Calculated properties

[DFT-r2SCAN] La8Ge5Se (space group #82): occupation n_4p per Ge atom = 3.0, normalized first moment of the occupied Ge 4p projected density of states about EF = -1.65 eV, occupation n_4p per Se atom = 4.5, normalized first moment of the occupied Se 4p projected density of states about EF = -4.33 eV
[r2SCAN+rVV10] KCuPaTe3 (space group Cmcm): occupation n_3p per K atom = 6.0, barycentre of the filled part of the K 3p band referenced to the valence band edge Ev = -14.66 eV, occupation n_3d per Cu atom = 9.8, barycentre of the filled part of the Cu 3d band referenced to the valence band edge Ev = -2.59 eV, occupation n_6d per Pa atom = 2.6, occupation n_5f per Pa atom = 1.9
[DFT-r2SCAN] Sr2Pt4Ge3Si (space group #115): occupation n_5d per Pt atom = 9.1, normalized first moment of the occupied Pt 5d projected density of states about EF = -3.82 eV, occupation n_4s per Ge atom = 1.5, normalized first moment of the occupied Ge 4s projected density of states about EF = -9.06 eV, occupation n_4p per Ge atom = 3.0, normalized first moment of the occupied Ge 4p projected density of states about EF = -3.72 eV
[r2SCAN+rVV10] defect chalcopyrite HgGa2Se4: occupation n_5d per Hg atom = 10, barycentre of the filled part of the Hg 5d band referenced to the valence band edge Ev = -6.34 eV, occupation n_4s per Ga atom = 1.0, barycentre of the filled part of the Ga 4s band referenced to the valence band edge Ev = -7.05 eV, occupation n_4p per Ga atom = 1.7, occupation n_4p per Se atom = 4.5